Calculated properties

crystal; symmetry; functional; result
LaRu2P2; I4/mmm; DFT-PBE; volume 17.9 Å³ per atom
Al2Sn; Fm-3m; MACE-MPA-0 (machine-learned potential); lowest optical phonon at the zone centre (negative if imaginary) 164.1 cm⁻¹